| Formula | Symmetry | Method | Remark | Result |
|---|---|---|---|---|
| V2IrIn3 | P63/mmc, #194 | PBE | - | unit-cell volume (Z = 2) 233.5 Å³ |
| BaCd | Pm-3m, #221 | r2SCAN | - | cell volume V (2 atoms) 76.15 Å³ |
| Mg4AuBi2Sb3 | Pm, #6 | PBE | - | unit-cell volume 309.4 Å³; number of formula units Z 1 |
| Ta4CoAs | I422, #97 | r2SCAN | - | unit cell volume (Z = 2) 191.4 Å³ |
| zinc-blende ZnTe | - | PBE | - | cell volume V (Z = 4) 234.5 Å³; volume per atom 29.32 Å³ |
| SmVC2 | P63/mmc, #194 | PBE | - | cell volume (8 atoms) 102.3 Å³ |
| Sc4GaN5 | Immm, #71 | PBEsol | - | unit-cell volume 216.8 Å³; number of formula units Z 2 |
| Sr3BaS4 | Pm-3m | SevenNet-l3i5+D3(BJ) (machine-learned potential) | - | cell volume V 228.1 Å³; number of formula units Z 1; volume per atom 28.51 Å³ |
| Tl3VSe4 | I-43m, #217 | PBEsol | - | unit cell volume (16 atoms) 449.7 Å³ |
| GaAl4B3P8 | Cm, #8 | SevenNet-0 (machine-learned potential) | - | cell volume V (32 atoms) 548.9 Å³ |
| SnPt3S3Se3Te2 | Pm, #6 | MACE-MPA-0 (machine-learned potential) | doubtful: it relaxed to a cell whose proportions differ from the given one's by over 8% | unit cell volume 306.1 Å³; number of formula units Z 1 |
| Mn2RhGe | P4/mmm | MS-B86bl | - | unit-cell volume 55.29 Å³; number of atoms in the cell 4 |
| Nb2Ni4Al3Ge3 | I4/mmm, #139 | r2SCAN | - | unit cell volume 322.0 Å³; number of atoms in the cell 24 |
| KNaMgTe2 | Pbcm, #57 | PBE | - | unit cell volume (20 atoms) 706.0 Å³ |
| NbMnAs | P-62m, #189 | r2SCAN | not the ground state; doubtful | unit cell volume 138.9 Å³; number of atoms in the cell 9; volume per atom 15.43 Å³ |
| YZr4Mn5 | P4/mmm, #123 | PBEsol | - | unit cell volume 163.7 Å³; number of atoms in the cell 10 |
| In4Bi3SbO8 | R-3m, #166 | r2SCAN | - | unit cell volume (hexagonal axes, Z = 3) 794.3 Å³ |
| Nb6CN2 | P312 | PBEsol | - | volume of the conventional unit cell (9 atoms) 119.9 Å³; volume per atom 13.32 Å³ |
| Ba2Pd6GaAs | R-3m | PBEsol | - | volume of the unit cell (hexagonal axes) 639.6 Å³; number of atoms in the cell 30 |
| InAl3P3As | Cm, #8 | LDA | - | unit cell volume 347.9 Å³; number of formula units Z 2 |
| Ni4CdAs2 | P42/mnm, #136 | r2SCAN | - | cell volume (14 atoms) 192.8 Å³; volume per atom 13.77 Å³ |
| Zn2CdWO6 | Imm2 | SevenNet-0 (machine-learned potential) | - | cell volume V 320.2 Å³; number of formula units Z 2 |
| HgInAs2 | I-42d | PBE | - | volume of the conventional unit cell (16 atoms) 470.1 Å³ |
| CoNi3Cu2 | Pmn21 | PET-OMat-S (machine-learned potential) | - | cell volume V 133.3 Å³; number of atoms in the cell 12 |
| U4SbPN4 | Cmmm, #65 | rVV10 | - | unit cell volume (20 atoms) 361.9 Å³; volume per atom 18.10 Å³ |
| InAl4N2As3 | I-4m2 | rVV10 | - | unit cell volume 370.7 Å³; number of formula units Z 2 |
| Ca5NbO6 | C2/m, #12 | AM05 | - | unit cell volume (Z = 2) 309.3 Å³ |
| Al5Ta2V3O14N2 | P1, #1 | HSE06 | - | volume of the conventional unit cell 251.4 Å³; number of atoms in the cell 26 |
| CaI2 | Pnnm, #58 | SevenNet-0 (machine-learned potential) | - | cell volume V (6 atoms) 257.6 Å³; volume per atom 42.93 Å³ |
| VNiB | Cmcm | r2SCAN | - | unit cell volume 113.6 Å³; number of formula units Z 4; volume per atom 9.470 Å³ |
| Ti2V3N5 | C2/m, #12 | r2SCAN | - | unit cell volume (20 atoms) 184.8 Å³ |
| LuGa2Ge2 | I4/mmm, #139 | HSE06 | - | volume of the unit cell (Z = 2) 202.8 Å³; volume per atom 20.27 Å³ |